Computed values

Formula  Symmetry  Functional  Remark  Result
ThCd₃  P6₃/mmc  PET-MAD-S 1.6 (machine-learned potential)  -  unit cell volume 197.7 Å³; number of atoms in the cell 8
rock-salt columbium carbide  -  r²SCAN  -  conventional cell volume (Z = 4) 89.82 Å³
NaLiTaNbO₆  R3  GGA-PBE  -  cell volume V (hexagonal axes) 350.5 Å³; number of formula units Z 3
Mg₂ScTaO₆  R3  r²SCAN  -  volume of the unit cell (hexagonal axes) 329.1 Å³; number of formula units Z 3
Cr₃ZnN  Pm3̄m  PET-OMat-S (machine-learned potential)  -  cell volume (5 atoms) 56.57 Å³
LaNi₂Mg  R3̄m  r²SCAN  -  volume of the unit cell (hexagonal axes) 235.0 Å³; number of atoms in the cell 12
CoNiTi₂O₆  R3  r²SCAN  not the ground state  cell volume (hexagonal axes) 303.2 Å³; number of atoms in the cell 30
La₃As₂O  Immm  r²SCAN  -  unit-cell volume (Z = 2) 304.2 Å³